First-principles data

Ba4SrS5 [Immm], at 300 K by r2SCAN+rVV10 => third-order force as a percentage of the second-order force for classical thermal displacements 19, % of heat-carrying phonon scattering from 4ph processes 7, coherences' conductivity κ_C as a percentage of total lattice thermal conductivity 3
monoclinic yttrium oxyorthogermanate (Y₂GeO₅) [No. 14], at 600 kelvin by r2SCAN meta-GGA => third-order force as a percentage of the second-order force for classical thermal displacements 21, % of heat-carrying phonon scattering from 4ph processes 10, coherences' conductivity κ_C as a percentage of total lattice thermal conductivity 29
corundum-type lutetium sulfide, at 300 kelvin by r2SCAN meta-GGA => third-order force as a percentage of the second-order force for classical thermal displacements 18, % of heat-carrying phonon scattering from 4ph processes 6, coherences' conductivity κ_C as a percentage of total lattice thermal conductivity 2
Sr2Pd3O8 [R-3m], at 300 K by r2SCAN meta-GGA => third-order force as a percentage of the second-order force for classical thermal displacements 14, % of heat-carrying phonon scattering from 4ph processes 3, coherences' conductivity κ_C as a percentage of total lattice thermal conductivity 2
tetragonal CuZn₂AlTe₄ [No. 121], at 300 kelvin by r2SCAN+rVV10 => third-order force as a percentage of the second-order force for classical thermal displacements 21, % of heat-carrying phonon scattering from 4ph processes 17, coherences' conductivity κ_C as a percentage of total lattice thermal conductivity 1
monoclinic La₂MoSiO₈ [No. 14], at 600 kelvin by r2SCAN meta-GGA => third-order force as a percentage of the second-order force for classical thermal displacements 20, % of heat-carrying phonon scattering from 4ph processes 17, coherences' conductivity κ_C as a percentage of total lattice thermal conductivity 58
orthorhombic Ag₂SnTe₂S [No. 36], at 300 kelvin by r2SCAN+rVV10 => third-order force as a percentage of the second-order force for classical thermal displacements 25, % of heat-carrying phonon scattering from 4ph processes 34, coherences' conductivity κ_C as a percentage of total lattice thermal conductivity 23
BaSc2Si3O10 [P21/m], at 600 K by r2SCAN meta-GGA => third-order force as a percentage of the second-order force for classical thermal displacements 19, % of heat-carrying phonon scattering from 4ph processes 11, coherences' conductivity κ_C as a percentage of total lattice thermal conductivity 30